Pb2Sn2S2TeSe [Pmm2]
functional: DFT-PBE
unit cell volume: 481.1 Å³
number of formula units Z: 2

NaBaLa3O6 [R-3c]
functional: r2SCANh
conventional cell volume (hexagonal axes, Z = 6): 1028 Å³